DFT results

LaNa2S4Sb (Imma)
functional: r²SCAN shifted to the HSE06 gap
computed onset–gap separation (E_onset − E_gap): 0.55 eV
direct-transition absorption onset at α = 10 × 10⁴ cm⁻¹: 2.83 eV
direct optical absorption coefficient α at λ = 589 nm: 0.00 per μm
ideal PCE at 0.5 μm absorber thickness (direct transitions only): 7.2 %

CCuIrY2 (P4/mmm), on the lattice of Y2IrAuC
functional: HSE06
computed E_g: 0.00 eV

CeOsSi (P4/nmm)
functional: r2SCAN
average QTAIM atomic volume of Ce: 23.6 Å3
average QTAIM atomic volume of Os: 20.2 Å3
average QTAIM atomic volume of Si: 17.5 Å3

Ba2Au4Ge3As (P-4m2)
functional: r2SCAN
Au–Ge nearest-neighbor distance: 2.62 Å
Au–As nearest-neighbor distance: 2.68 Å
Ba–Ge nearest-neighbor distance: 3.51 Å

Au2Ca2In (P4/mbm)
functional: r2SCAN
average interband ε₂ between 800 and 2500 nm: 27

Br2HfI4In2 (C2/m), -1.5% biaxial strain in the (100) plane
functional: HSE06
computed E_g: 2.73 eV

Nb6SnTi2 (C2/m)
functional: r2SCAN
CIE L*: 80
a*: 1
yellowness (b*): 3
C*_ab: 4

OSc3Sn (Pm-3m)
functional: r²SCAN+rVV10
total magnetic moment per atom: 0.00 μB/atom

Er3CoI3 (P21/m)
functional: HSE06
remark: 4f levels left out
computed E_g: 0.00 eV

Fe4GaPt3 (I4/mmm), (301) facet
functional: r2SCAN
E_surf: 2.05 J m-2

Cu5Sn (Cmmm)
functional: r2SCAN
g(E_F): 0.27 per eV per atom

GeMgSb2 (I-42d), arsenic on the germanium site
functional: r²SCAN+rVV10 with HSE06 band edges
number of unpaired electrons per defect of charge +1: 0.00
number of unpaired electrons per defect of charge 0: 1
number of unpaired electrons per defect of charge -1: 0.00

shandite-type Co3InS2Sn, at 300 K
functional: r2SCAN
lattice thermal conductivity along the a axis within a single 100 nm grain: 4.7 W m-1 K-1
grain-interior phonon thermal conductivity parallel to b at 100 nm grain size: 4.7 W m-1 K-1
single-grain lattice thermal conductivity κ_l (c axis, 100 nm grain): 2.5 W m-1 K-1

AgCrS4Sn (Imma)
functional: r2SCAN
B/G: 2.54
longitudinal wave velocity: 5.06 km s⁻¹
transverse elastic wave velocity v_t: 2.57 km s⁻¹
Debye-averaged speed of sound: 2.88 km s⁻¹
θ_D: 313 K
minimal lattice thermal conductivity (k_min): 0.76 W m-1 K-1

C16H12ClNO2S (Cc)
functional: r²SCAN+rVV10
ΔE_hull: 259 meV/atom
atomization energy per atom: 5.14 eV/atom
ρ: 1.54 g/cm³

MgTiCo2 (Fm-3m)
functional: r2SCAN
shear modulus G: 75.2 GPa
Young's modulus of elasticity: 185 GPa
lateral contraction ratio ν: 0.23
ρ: 5.98 g/cm³
bulk modulus: 115 GPa
universal anisotropy: 0.00

amorphous Al2Sr2O5 on monolayer WS2
functional: r²SCAN with hybrid band edges
remark: a learned potential made the glass; this method failed its lab check
CBO (Al2Sr2O5 relative to WS2): 3.237 eV
VBO (barrier for holes): 0.817 eV

Cs2Ge2Hg3S8 (P-1), at 300 K
functional: r²SCAN+rVV10
lattice component of thermal conductivity (κ_l): 0.44 W m-1 K-1
lattice contribution to thermal conductivity in the isotopically pure limit: 0.44 W m-1 K-1
phonon thermal conductivity for a grain size of 100 nm: 0.38 W m-1 K-1
thermal diffusivity of the lattice: 0.32 mm²/s
C_V per unit volume: 1.37 MJ/(m³ K)
anharmonic phonon linewidth as a percentage of phonon frequency (weighted by heat capacity): 5.4

MoO5Ta (C2/c)
functional: HSE06
computed min. direct gap: 1.55 eV

CaIn2LaNi4 (Pmm2)
functional: r2SCAN
formation energy from the elements: -0.35 eV/atom

NSc6Zr2 (C2/c)
functional: r2SCAN
stiffness coefficient c46: 0.7 GPa

CeIS (Pbca), at 600 K
functional: r²SCAN+rVV10
frequency at which the normalised accumulated lattice thermal conductivity for 100 nm crystallites reaches 50%: 45 cm-1
frequency at which the normalised accumulated lattice thermal conductivity for 100 nm crystallites reaches 90%: 214 cm-1

Mg2Cd3S5 (R-3m)
functional: r2SCAN
lattice parameter a: 3.790 Å
c lattice constant: 46.47 Å
ρ: 4.707 g/cm³
mean nearest-neighbor separation: 2.663 Å

BaC2 (C2/c)
functional: r2SCAN
Ba RMS displacement per axis at 0 K: 0.043 Å
C RMS displacement per axis at 0 K: 0.084 Å